First-principles data

formula, symmetry, theory, result
Na₃Tl₄AgCl₈, "R3̄m, #166", r2SCAN+rVV10, "cell volume (hexagonal axes, Z = 3) 1253 Å³"
Ga₂Te₃, "Cc, #9", PET-OMat-S (machine-learned potential), cell volume 662.1 Å³; number of formula units Z 4
MnNi₆As, "P4/mmm, #123", r2SCAN+rVV10, cell volume (Z = 1) 88.80 Å³
Si₁₉Te₈, "R3c, #161", r2SCAN, cell volume (hexagonal axes) 3520 Å³; number of formula units Z 6; volume per atom 21.73 Å³
Sr₃Ga₂Se₆, "I4/mmm, #139", SCAN+rVV10, cell volume (22 atoms) 599.8 Å³
Mg₂NiIr₅B₂, "P4/mbm, #127", r2SCAN, cell volume 252.6 Å³; number of formula units Z 2; volume per atom 12.63 Å³
CsSrTiI₆, "P1, #1", r2SCAN+U+rVV10, cell volume 374.9 Å³; number of formula units Z 1
NiPdSn₂O₈, "Imm2, #44", PBEsol, cell volume 262.5 Å³; number of formula units Z 2; volume per atom 10.94 Å³
CdZnSe₂, "P3m1, #156", LDA, cell volume 98.27 Å³; number of formula units Z 1
KMg5Sn2, Immm, r2SCAN, cell volume 437.9 Å³; number of formula units Z 2
YCuZnAl, "R3m, #160", MS2, cell volume (hexagonal axes) 220.4 Å³; number of atoms in the cell 12; volume per atom 18.37 Å³
AuScHCl, Cmc21, r2SCAN+rVV10, cell volume (Z = 4) 263.4 Å³
L10 NiFe, -, WC, cell volume (Z = 1) 21.65 Å³
SnSiO₃, "R3̄, #148", PBEsol, "cell volume (hexagonal axes, 30 atoms) 406.0 Å³"
Y4Sb2Te, I-42d, r2SCAN+rVV10, cell volume (Z = 4) 765.8 Å³
Mg₈HfZr₃Pb₄, "I4/mmm, #139", PET-MAD-S 1.6 (machine-learned potential), cell volume 713.7 Å³; number of atoms in the cell 32
NaAuO₂, "Cmcm, #63", r2SCAN+rVV10, cell volume 226.7 Å³; number of formula units Z 4
Ca₂BiMnO₆, "P2₁/c, #14", r2SCAN, cell volume (40 atoms) 491.6 Å³; volume per atom 12.29 Å³
RhIr₄Al₅, "P4/mmm, #123", PBEsol, cell volume 133.1 Å³; number of formula units Z 1; volume per atom 13.31 Å³
LiInTe₂, "R3m, #160", PBE, cell volume (hexagonal axes) 410.4 Å³; number of formula units Z 3
YNiSn2O7, Cmme, PBE+U, cell volume 545.2 Å³; number of atoms in the cell 44; volume per atom 12.39 Å³
CsU₂Se₆, "Immm, #71", PBE, cell volume 531.9 Å³; number of atoms in the cell 18
K2HgI4, P21, r2SCAN+rVV10, cell volume (Z = 2) 579.7 Å³; volume per atom 41.41 Å³
PdPtS₄Cl₄, "P1̄, #2", rVV10, cell volume (Z = 1) 212.8 Å³; volume per atom 21.28 Å³
Sb2RuAlO6, C2/m, PBEsol, cell volume 232.9 Å³; number of formula units Z 2
Co2NCl, P3m1, PBEsol, cell volume 49.07 Å³; number of atoms in the cell 4
AgBiSnS4, Imma, LDA, cell volume (Z = 4) 655.7 Å³; volume per atom 23.42 Å³
Y₃Mg₃RhPtCu, "P6̄, #174", r2SCAN, cell volume 188.5 Å³; number of atoms in the cell 9
Al2MnWO8, Cmmm, r2SCAN+rVV10, cell volume (Z = 2) 228.8 Å³
RbFeCr2O8, Pnma, r2SCAN+U, cell volume (Z = 4) 702.2 Å³
Fe₂PtNi₃, "R3̄m, #166", PBEsol, cell volume (hexagonal axes) 415.1 Å³; number of formula units Z 6; volume per atom 11.53 Å³
Tl₅Lu₃Y₂O₁₀, "C2/m, #12", HSE06+D3, cell volume (Z = 4) 1302 Å³